r²SCAN+rVV10 gives Ta3Ir5 (Cmmm) a bulk modulus of 320 GPa.
r2SCAN gives scandium carbodiimide (R-3c) a bulk modulus of 88 GPa.